| Compound | Symmetry | System | Functional | Remark | Result |
|---|---|---|---|---|---|
| NaZnP | P4/nmm | P on Zn's site | HSE06 | further charges may be stable | (−/3−) charge transition level above the VBM 1.48 eV; (−/3−) charge transition level below the CBM 0.29 eV |
| ordered Cd0.5Zn0.5S | #26 | interstitial hydrogen atom | DD-RSH-CAM | - | (+/−) charge transition level above the VBM 2.54 eV; (+/−) charge transition level below the CBM 0.71 eV |
| Y3AlO6 | Cmc21 | O vacancy, site 8b at 0.16 0.02 0.27 | r²SCAN with HSE06 band edges | - | (−/2−) charge transition level above the VBM 5.85 eV; (−/2−) charge transition level below the CBM 0.23 eV |
| lithium barium rhenium nitride (LiBa2ReN4) | #11 | potassium at the barium position, on the 2e position, fractional coordinates 0.69, 0.25, 0.42 | HSE06 | further charges may be stable | (0/−) charge transition level above the VBM 0.48 eV; (0/−) charge transition level below the CBM 2.34 eV |
| rubidium sodium holmium fluoride (Rb2NaHoF6) | #87 | neodymium at the sodium position | HSE06 | 4f levels left out | (2+/+) charge transition level above the VBM 7.32 eV; (2+/+) charge transition level below the CBM 1.57 eV; (+/0) charge transition level above the VBM 7.99 eV; (+/0) charge transition level below the CBM 0.90 eV; (0/−) charge transition level above the VBM 8.37 eV; (0/−) charge transition level below the CBM 0.52 eV |
| MgAl2TiO6 | R3 | Ti on Al's site, site 3a at 0 0 0.21 | HSE06 | - | (+/0) charge transition level above the VBM 4.15 eV; (+/0) charge transition level below the CBM 1.09 eV; (0/−) charge transition level above the VBM 4.32 eV; (0/−) charge transition level below the CBM 0.92 eV |
| chalcopyrite CdGeP2 | - | aluminum at the germanium position | HSE06 | - | (0/−) charge transition level above the VBM 0.02 eV; (0/−) charge transition level below the CBM 1.65 eV |
| silver manganese oxide (AgMnO4) | #14 | carbon at the oxygen position, on the 4e position, fractional coordinates 0.2, 0.65, 0.09 | r²SCAN with HSE06 band edges | - | (2+/+) charge transition level above the VBM 0.38 eV; (2+/+) charge transition level below the CBM 1.06 eV; (+/0) charge transition level above the VBM 1.02 eV; (+/0) charge transition level below the CBM 0.42 eV |
| silver gallium aluminum sulfide (Ag2GaAlS4) | #82 | antisite silver on the gallium sublattice | HSE06 | - | (+/0) charge transition level above the VBM 0.12 eV; (+/0) charge transition level below the CBM 2.59 eV; (0/−) charge transition level above the VBM 0.75 eV; (0/−) charge transition level below the CBM 1.96 eV; (−/2−) charge transition level above the VBM 1.38 eV; (−/2−) charge transition level below the CBM 1.33 eV |
| Ruddlesden-Popper Sr2HfO4 | - | native oxygen interstitial | HSE06 | further charges may be stable; The perfect crystal gains by a distortion that a defect or a carrier set off in another calculation, so it is probably unstable at 0 K, and these numbers are for the undistorted form | (0/2−) charge transition level above the VBM 2.42 eV; (0/2−) charge transition level below the CBM 2.85 eV |
| MgCd3Te4 | I-42m | Cd on Te's site | HSE06 | further charges may be stable | (2+/0) charge transition level above the VBM 1.24 eV; (2+/0) charge transition level below the CBM 0.77 eV |
| monoclinic HfO2 | #14 | titanium–vacancy complex (Ti_Hf–Va_Hf) | PBE0 | the host may rearrange around Ti_Hf–v_Hf(-1); the host may rearrange around Ti_Hf–v_Hf(-2); Ti_Hf–v_Hf can rearrange into a lower defect | (−/2−) charge transition level above the VBM 2.35 eV |
| mercury rhodium selenide (HgRh2Se4) | #227 | native mercury interstitial | r²SCAN with HSE06 band edges | - | (+/0) charge transition level above the VBM 0.58 eV; (+/0) charge transition level below the CBM 0.37 eV |
| thallium bismuth sulfide (TlBiS2) | #166 | antisite thallium on the bismuth sublattice | r²SCAN+rVV10 with HSE06 band edges | further charges may be stable | (0/2−) charge transition level above the VBM 0.36 eV; (0/2−) charge transition level below the CBM 0.47 eV |
| Ba2 F2 O9 Ti4 | #12 | vacant fluorine site | HSE06 | further charges may be stable | (+/0) charge transition level above the VBM 4.08 eV; (+/0) charge transition level below the CBM 0.03 eV |
| amorphous Si2N2O | - | interstitial Ni, mean over sites | r²SCAN | the same calculation in HSE06 failed its lab check in oxides; a learned potential made the glass | (2+/+) charge transition level above the VBM 0.04 eV; (+/0) charge transition level above the VBM 1.73 eV |